Simulation summary

At the MS-B86bl level, TaZrCo4Si4 (Cmmm) (biaxial ε∥ = +1.6%, (001) plane) shows a cell volume per atom of 13.2 Å3/atom.